DFT results

Q: What does GGA-PBE give for ordered Mg₀.₅Zn₀.₅O [I4₁/amd, No. 141]?
A: The theoretical density is 5.11 g/cm³, the signed distance to the hull of all other phases (positive above) is 69 meV atom⁻¹ and the cohesive energy Ec is 4.20 eV/atom.

Task: estimate the r2SCAN+U result for Na₂CrMoO₄ [P2/m, No. 10].
Answer: theoretical density 4.89 g/cm³ and signed distance to the hull of all other phases (positive above) 12 meV atom⁻¹